First-principles data

vdW-DF-C09 gives Al₂Pt (P4/mmm) a volume of the conventional unit cell (3 atoms) of 53.50 Å³.
hybrid DFT (HSE06) predicts that NaCa₃Ta₂O₉ (P-3m1) has a conventional cell volume (Z = 1) of 197.3 Å³.
MS0 predicts that Cu2Au2Sn (P3m1) has a unit cell volume of 82.97 Å³ and a number of formula units Z of 1.
SOGGA predicts that GeNbF₆ (Fm-3m) has a volume of the unit cell (32 atoms) of 589.8 Å³ and a volume per atom of 18.43 Å³.